Computed values

## P4/mmm CoPt(001)/F-43m ZnTe(100) Schottky contact
r2SCAN+rVV10 with HSE06 band edges results
remark: this method failed a lab check: a barrier's change between two metals on one substrate
Schottky barrier to the conduction band: 1.66 eV
Schottky barrier to the valence band: 0.38 eV